Computed values

| crystal | symmetry | functional | elastic tensor component C11 [GPa] | elastic tensor component C12 [GPa] | elastic tensor component C13 [GPa] | elastic tensor component C33 [GPa] | elastic tensor component C44 [GPa] | elastic tensor component C66 [GPa] |
|---|---|---|---|---|---|---|---|---|
| MgFeRh₄Al₂ | P4/mmm | r2SCAN | 345 | 116 | 123 | 324 | 116 | 101 |